When YAgTe2 (Cm, #8) is calculated with r2SCAN+rVV10, the conventional cell volume (16 atoms) is 490.4 Å³.
We ran r²SCAN on ZrPt4Au4 (I4/mmm, #139) and found that its unit cell volume (18 atoms) is 300.9 Å³.
When Ti4MnGa3 (Pmm2, #25) is calculated with r²SCAN, the unit cell volume is 127.0 Å³ and the number of atoms in the cell is 8.
We ran Stillinger-Weber (force field) on Zn3CdS4 (P-43m, #215) and found that its cell volume (8 atoms) is 168.6 Å³.
When beta-HfB2O5 is calculated with HSE06+D3, the volume of the conventional unit cell is 266.9 Å³ and the number of atoms in the cell is 32.
We ran r2SCAN+rVV10 on Sc3AsTe3 (P2_1/m, #11) and found that its cell volume is 372.7 Å³, its number of atoms in the cell is 14 and its volume per atom is 26.62 Å³.
We ran LDA on PtCuSn2 (P-3m1) and found that its unit cell volume (4 atoms) is 74.43 Å³.
We ran PBEsol on LaRuIrAsP (C222, #21) and found that its volume of the conventional unit cell (20 atoms) is 363.5 Å³.
When minrecordite (CaZnC2O6) is calculated with PBEsol, the volume of the conventional unit cell (hexagonal axes, 30 atoms) is 319.6 Å³ and the volume per atom is 10.65 Å³.
When MnPd12Zn3 (P4/mmm) is calculated with r²SCAN, the unit cell volume is 233.4 Å³ and the number of atoms in the cell is 16.
When OsFeP2 (Pmc2_1, #26) is calculated with MS-B86bl, the volume of the unit cell is 98.77 Å³ and the number of formula units Z is 2.
When KTiCd5 (P4/nmm, #129) is calculated with r²SCAN, the unit cell volume is 345.4 Å³ and the number of formula units Z is 2.
When Mn3SiB (Pm-3m) is calculated with r²SCAN, the unit cell volume (5 atoms) is 64.30 Å³ and the volume per atom is 12.86 Å³.
When Pd (Fm-3m, #225) is calculated with AM05, the unit-cell volume (4 atoms) is 57.89 Å³ and the volume per atom is 14.47 Å³.
We ran r2SCAN+D3(BJ) on C3H9ClPb (P2_1/m, #11) and found that its unit cell volume is 327.0 Å³ and its number of atoms in the cell is 28.
When ScGa3 (Fm-3m, #225) is calculated with HSE06, the cell volume is 298.0 Å³ and the number of atoms in the cell is 16.
We ran PET-OMAD-S (machine-learned potential) on BaIn2 (Imma, #74) and found that its unit-cell volume (12 atoms) is 375.2 Å³.
We ran PBEsol on Ba2SnTe4 (I4/mmm, #139) and found that its volume of the unit cell (Z = 2) is 546.2 Å³.
When Mg2CdZn2Se5 (I-4m2) is calculated with PBEsol, the unit-cell volume is 498.9 Å³ and the number of formula units Z is 2.
When B3 AlSb is calculated with MACE-MPA-0 (machine-learned potential), the unit cell volume is 239.3 Å³, the number of atoms in the cell is 8 and the volume per atom is 29.91 Å³.
When LiLa2AuO2Te2 (P-4m2, #115) is calculated with HISS, the conventional cell volume (Z = 1) is 173.3 Å³.
We ran MACE-MPA-0 (machine-learned potential) on ZnIn2SiO6 (I4/m, #87) and found that its volume of the conventional unit cell is 215.1 Å³ and its number of formula units Z is 2.
We ran MACE-MPA-0 (machine-learned potential) on cubic perovskite CaZrO3 and found that its conventional cell volume is 72.03 Å³ and its number of atoms in the cell is 5.
We ran r²SCAN on La3Ag3Zn8 (Immm, #71) and found that its unit cell volume is 556.9 Å³ and its number of formula units Z is 2.